With r²SCAN, we obtain for a substitutional Mn atom in fcc Ti (sublattice concentration 1/27) a substitution energy of -0.01 eV. With AM05, we obtain for P replacing Se in AuGaSe2 (P4_2/m) (sublattice concentration 1/16) (remark: doubtful: it includes the strain energy of another functional's geometry) a substitution energy of 1.83 eV.